DFT results

## cubic La3TlC in Pm-3m
DFT-r2SCAN results
unit-cell volume: 144.2 Å³
number of atoms in the cell: 5

## trigonal HfPd2O6 in P-31m
DFT-r2SCAN results
unit-cell volume (Z = 1): 100.2 Å³